DFT results

According to r²SCAN, harmonic, at constant volume, N4Nb2Y (space group Cmcm) has a lattice specific heat at 298 K in the harmonic approximation (r2SCAN) of 133.0 J/(mol K).
According to r²SCAN, harmonic, at constant volume, Rb2NaBiF6 (space group P21/c) (element: F) has a lattice specific heat at 298 K in the harmonic approximation (r2SCAN) of 232 J/(mol K).
According to r²SCAN, harmonic, at constant volume, Ni4Si4Zr3 (space group Immm) has a lattice specific heat at 298 K in the harmonic approximation (r2SCAN) of 242 J/(mol K).
According to r²SCAN, harmonic, at constant volume, CuTi2 (space group I4/mmm) has a lattice specific heat at 298 K in the harmonic approximation (r2SCAN) of 69.3 J/(mol K).
At the r²SCAN, harmonic, at constant volume level, B4Cr3 (space group Immm) shows a lattice specific heat at 298 K in the harmonic approximation (r2SCAN) of 114.1 J/(mol K).
At the r²SCAN+rVV10, harmonic, at constant volume level, cadmium diarsenide (CdAs2) (space group I4122) shows a lattice specific heat at 298 K in the harmonic approximation (r2SCAN) of 71.1 J/(mol K).
According to r²SCAN+rVV10, harmonic, at constant volume, Pt3Te8 (space group R-3) has a lattice specific heat at 298 K in the harmonic approximation (r2SCAN) of 268 J/(mol K).
At the r²SCAN, harmonic, at constant volume level, Ti3Cu2 (space group P4/nmm) shows a lattice specific heat at 298 K in the harmonic approximation (r2SCAN) of 115.5 J/(mol K).
According to r²SCAN, harmonic, at constant volume, Ga2Mn (space group P4/mmm) has a lattice specific heat at 298 K in the harmonic approximation (r2SCAN) of 71.1 J/(mol K).
According to r²SCAN, harmonic, at constant volume, pyrochlore yttrium pyrogermanate (Y2Ge2O7) (space group Fd-3m) has a lattice specific heat at 298 K in the harmonic approximation (r2SCAN) of 202 J/(mol K).
According to r²SCAN, harmonic, at constant volume, Ni13Pd2 (space group P-1) has a lattice specific heat at 298 K in the harmonic approximation (r2SCAN) of 348 J/(mol K).
According to r²SCAN, harmonic, at constant volume, Ga13Tb4 (space group Im-3m) has a lattice specific heat at 298 K in the harmonic approximation (r2SCAN) of 411 J/(mol K).
At the r²SCAN, harmonic, at constant volume level, Ni2Os4Sc3 (space group I41/amd) shows a lattice specific heat at 298 K in the harmonic approximation (r2SCAN) of 211.5 J/(mol K).
At the r²SCAN, harmonic, at constant volume level, AsO5Ta (space group C2) shows a lattice specific heat at 298 K in the harmonic approximation (r2SCAN) of 125.3 J/(mol K).
According to r²SCAN, harmonic, at constant volume, AgF5Zn2 (space group Cmcm) has a lattice specific heat at 298 K in the harmonic approximation (r2SCAN) of 176.8 J/(mol K).
According to r²SCAN, harmonic, at constant volume, Ca3Pt2 (space group R-3) has a lattice specific heat at 298 K in the harmonic approximation (r2SCAN) of 120.0 J/(mol K).